First-principles data

formula, space group, theory, result
K6BiH2I, Fm-3m, r2SCAN+rVV10, cell volume V (40 atoms) 1261 Å³; volume per atom 31.52 Å³
Ca2RuGe2, C2/m, r2SCAN meta-GGA, cell volume V (Z = 4) 433.2 Å³
potassium lutetium sulfide, R-3m, DFT (PBEsol), cell volume V (hexagonal axes) 288.1 Å³; number of formula units Z 3
In4GaAsSb4, R-3m, r2SCAN meta-GGA, "cell volume V (hexagonal axes, 30 atoms) 787.2 Å³"
C26H20N2S6, P-1, r2SCAN+rVV10, cell volume V (Z = 1) 576.2 Å³
Hf2NbVN4, Cm, r2SCAN+rVV10, cell volume V (16 atoms) 173.0 Å³; volume per atom 10.81 Å³
LaPtAs, I41md, r2SCAN meta-GGA, cell volume V 272.9 Å³; number of formula units Z 4
monoclinic cesium tetraiodocadmate, P21/m, r2SCAN+rVV10, cell volume V (Z = 2) 663.5 Å³; volume per atom 47.39 Å³
NbMnFe4, P-6m2, DFT (PBE), cell volume V (Z = 2) 152.5 Å³
Ba3GeCl2, C2/c, r2SCAN+rVV10, cell volume V 854.6 Å³; number of formula units Z 4
La3Mg3PtSi2, P-62m, r2SCAN meta-GGA, cell volume V 216.9 Å³; number of formula units Z 1
SrMgZn2Ga2, P-3m1, DFT (PBEsol), cell volume V 120.8 Å³; number of atoms in the cell 6
Mg2HgTe3, Cc, r2SCAN+rVV10, cell volume V (Z = 4) 811.4 Å³
Rh2NiGe, Fm-3m, r2SCAN meta-GGA, cell volume V (Z = 4) 207.2 Å³; volume per atom 12.95 Å³
Rb2LiVO4, Cmc21, DFT (PBE), cell volume V 566.4 Å³; number of formula units Z 4
BaPtAu3, P63/mmc, r2SCAN meta-GGA, cell volume V (10 atoms) 232.1 Å³